We ran GGA-PBE on Li3 Te1 in Fm-3m, No. 225 and found that its volume of the unit cell is 320.0 Å³ and its number of formula units Z is 4.

We ran r²SCAN on Au6 Zn1 in P4/mmm, No. 123 and found that its volume of the unit cell (Z = 1) is 128.7 Å³.

When ordered Al0.75In0.25As in P-43m, No. 215 is calculated with DFT-LDA, the volume of the unit cell (8 atoms) is 187.4 Å³.

We ran r2SCAN+rVV10 on Be1 Sb2 in C2/c, No. 15 and found that its volume of the unit cell is 1241 Å³ and its number of atoms in the cell is 48.

When Ca1 Cl6 Sr2 in C2/m, No. 12 is calculated with GGA-PBEsol, the volume of the unit cell is 490.1 Å³, the number of atoms in the cell is 18 and the volume per atom is 27.23 Å³.

When Zn2In2GaGe in P1 is calculated with HSE, the volume of the unit cell is 122.9 Å³, the number of atoms in the cell is 6 and the volume per atom is 20.48 Å³.

When ordered Hf0.25Zr0.75 in Imm2, No. 44 is calculated with PET-OMAD-S (machine-learned potential), the volume of the unit cell is 178.1 Å³, the number of atoms in the cell is 8 and the volume per atom is 22.26 Å³.

When B8 magnesium telluride is calculated with r2SCAN+rVV10, the volume of the unit cell (4 atoms) is 104.0 Å³ and the volume per atom is 26.01 Å³.

We ran HSE on Al1 As5 Ga1 In2 Sb1 in Cm, No. 8 and found that its volume of the unit cell (20 atoms) is 535.7 Å³.

When anti-CdCl2-type Cs2O in R-3m is calculated with GGA-PBEsol, the volume of the unit cell (hexagonal axes, 9 atoms) is 304.2 Å³ and the volume per atom is 33.81 Å³.

When Ga2CuIn in P4/mmm is calculated with MACE-MPA-0 (machine-learned potential) (remark: doubtful: it relaxed to a cell whose proportions differ from the given one's by over 8%), the volume of the unit cell (Z = 1) is 74.98 Å³ and the volume per atom is 18.74 Å³.

We ran GFN1-xTB (tight binding) on bct silicon in I4/mmm, No. 139 and found that its volume of the unit cell is 185.1 Å³ and its number of atoms in the cell is 8.

We ran GGA-PBEsol on Cd2 Pt3 Si1 in R-3m, No. 166 and found that its volume of the unit cell (hexagonal axes, Z = 3) is 294.7 Å³.

When Mo2 Pt1 Ta1 in P42/mmc, No. 131 is calculated with GGA-PBEsol, the volume of the unit cell is 126.3 Å³ and the number of atoms in the cell is 8.

We ran r²SCAN on SiO (silicon monoxide) in C2, No. 5 and found that its volume of the unit cell (Z = 80) is 2406 Å³.

We ran GGA-PBEsol on Co1 Ir1 O8 Sb2 in P-1, No. 2 and found that its volume of the unit cell (Z = 1) is 134.1 Å³.

We ran HSE06+D3 on In2Se3 (indium(III) selenide) in R-3m, No. 166 and found that its volume of the unit cell (hexagonal axes) is 361.9 Å³ and its number of formula units Z is 3.

We ran PET-OMAD-S (machine-learned potential) on FeGa3 in P42/mnm and found that its volume of the unit cell (16 atoms) is 246.5 Å³.

When ZrS2 (zirconium disulfide) in Fd-3m, No. 227 is calculated with r2SCANh, the volume of the unit cell is 1140 Å³ and the number of formula units Z is 16.

We ran DFT-LDA on ordered AlP0.5As0.5 in R3m, No. 160 and found that its volume of the unit cell (hexagonal axes) is 256.8 Å³ and its number of atoms in the cell is 12.

When Co1 H5 Li4 in I4/m, No. 87 is calculated with r²SCAN, the volume of the unit cell is 148.0 Å³, the number of atoms in the cell is 20 and the volume per atom is 7.400 Å³.

We ran r2SCAN+D3(BJ) on Ag1 Ga1 Mg1 S1 Se2 in P1, No. 1 and found that its volume of the unit cell is 285.8 Å³ and its number of formula units Z is 2.

We ran GGA-PBEsol on Cd1 Ge4 S5 in I4/mmm, No. 139 and found that its volume of the unit cell (20 atoms) is 383.8 Å³ and its volume per atom is 19.19 Å³.

We ran r²SCAN on Ge3 Zr5 in P63/mcm, No. 193 and found that its volume of the unit cell is 317.6 Å³ and its number of atoms in the cell is 16.